Compound	Symmetry	Theory	Remark	Result
Ac3Cu2CmO8	No. 99	r2SCAN meta-GGA	-	net moment 0.00 μB per formula unit
Ba2 Ca1 F6	No. 71	r2SCAN meta-GGA	-	electrons per atom (filled shells, Ba 5p) 5.9; band centre from the valence band top (filled shells, Ba 5p) -8.27 eV; electrons per atom (filled shells, F 2p) 5.8; band centre from the valence band top (filled shells, F 2p) -0.95 eV
Rh1 Se4 Ta1	No. 31	r2SCAN+rVV10	-	volume 21.9 Å³/atom
In0.4375Al0.5625As0.8125P0.1875/Hg0.375Zn0.625S0.5Te0.5 interface, coherently strained to (110)-oriented InAs0.0625P0.9375	-	HSE06 + spin-orbit coupling	this method failed a lab check: barrier for electrons	electron barrier from the first layer into the second -0.333 eV